formula & space group & theory & result \\
\hline
F$_2$FeLiO$_8$P$_2$V & P1, no. 1 & r2SCAN+U shifted to the HSE06 gap & n(0) 1.83; optical permittivity ε$_{opt}$ 3.34; n at 589 nm 1.89; double refraction at long wavelengths 0.273; optical anisotropy Δn (589 nm) 0.344; ν$_d$ 16 \\
Rb2Hg(CN)4 & Fd-3m & r2SCAN+rVV10 shifted to the HSE06 gap & n(0) 1.51; optical permittivity ε$_{opt}$ 2.28; n at 589 nm 1.53; ν$_d$ 47; lowest photon energy with direct absorption coefficient α$_{dir}$ ≥ 1 μm⁻¹ 7.49 eV; theoretical blueshift of the absorption onset from the bandgap 0.05 eV \\
C$_7$H$_3$O$_2$N$_2$Cl & P$\bar{1}$, no. 2 & r2SCAN+rVV10 shifted to the HSE06 gap & n(0) 1.83; optical permittivity ε$_{opt}$ 3.36; n at 589 nm 1.90; double refraction at long wavelengths 0.545; optical anisotropy Δn (589 nm) 0.618; ν$_d$ 17 \\
AsCaKO$_4$ & Cmcm, no. 63 & r2SCAN shifted to the HSE06 gap & n(0) 1.67; optical permittivity ε$_{opt}$ 2.78; n at 589 nm 1.68; double refraction at long wavelengths 0.033; optical anisotropy Δn (589 nm) 0.034; ν$_d$ 56 \\
InNa$_3$O$_8$V$_2$ & C2/m, no. 12 & r2SCAN shifted to the HSE06 gap & n(0) 1.87; optical permittivity ε$_{opt}$ 3.49; n at 589 nm 1.91; double refraction at long wavelengths 0.053; optical anisotropy Δn (589 nm) 0.056; ν$_d$ 29 \\
C$_4$F$_9$O$_3$RbS & P2$_1$/c, no. 14 & r2SCAN+rVV10 shifted to the HSE06 gap & n(0) 1.48; optical permittivity ε$_{opt}$ 2.18; n at 589 nm 1.49; double refraction at long wavelengths 0.031; optical anisotropy Δn (589 nm) 0.030; ν$_d$ 89 \\
As$_2$GeSe$_4$ & R$\bar{3}$m, no. 166 & r2SCAN+rVV10 shifted to the HSE06 gap & n(0) 5.79; optical permittivity ε$_{opt}$ 33.6; n at 589 nm 6.17; double refraction at long wavelengths 0.567; optical anisotropy Δn (589 nm) 2.682; lowest photon energy with direct absorption coefficient α$_{dir}$ ≥ 1 μm⁻¹ 0.92 eV \\
Ba2CaReO6 & P-1 & r2SCAN shifted to the HSE06 gap & n(0) 3.22; optical permittivity ε$_{opt}$ 10.4; n at 589 nm 0.08; double refraction at long wavelengths 1.008; optical anisotropy Δn (589 nm) 0.067; lowest photon energy with direct absorption coefficient α$_{dir}$ ≥ 1 μm⁻¹ 1.33 eV \\